Calculated properties

Compound  Space group  Method  no(589 nm)  Refractive index along the c axis at 589 nm
Nb2AcCsO7  P4/mmm, #123  r²SCAN shifted to the HSE06 gap  2.06  2.09